Q: What does r²SCAN give for Cu₂O₄Sr₃ in P4/mmm, No. 123?
A: The unit cell volume is 146.8 Å³ and the number of atoms in the cell is 9.

Q: What does PET-MAD-S 1.6 (machine-learned potential) give for PtPd2Te6 in R-3?
A: The cell volume (hexagonal axes) is 693.6 Å³, the number of formula units Z is 3 and the volume per atom is 25.69 Å³.

Task: estimate the r²SCAN result for Cu₂Te₃Y₄ in P3̄m1, No. 164.
Answer: unit cell volume (Z = 1) 233.3 Å³

Task: estimate the rev-vdW-DF2 result for beta-gallium(III) selenide in Cc, No. 9.
Answer: unit cell volume (Z = 4) 501.8 Å³